Task: estimate the r2SCAN+U result for BiCrO$_4$ (No. 70).
Answer: total spin moment 1.00 μB per formula unit

Q: What does r²SCAN give for Mg$_4$HfN$_4$ (No. 10)?
A: The magnetic moment is 0.00 μB/formula unit.

Task: estimate the r2SCAN+U result for AlV$_3$O$_9$ (No. 15).
Answer: magnetic moment per formula unit 0.00 μB

Task: estimate the HSE result for BaAuBi (P63/mmc).
Answer: total magnetic moment per formula unit 0.00 μB